| Crystal | Space group | Method | Remark | N type limit below conduction band [eV] |
|---|---|---|---|---|
| high-temperature yttrium tetrahydroborate | - | r2SCAN with HSE06 band edges | only lower bounds | -1.13 |
| RbCu2VS4 | Ama2, No. 40 | r2SCAN with HSE06 band edges | only lower bounds | -0.08 |
| SrTiSiO5 | C2/c, No. 15 | r2SCAN with HSE06 band edges | only lower bounds | -0.42 |
| Al7BN8 | Cm, No. 8 | r2SCAN with HSE06 band edges | - | 0.97 |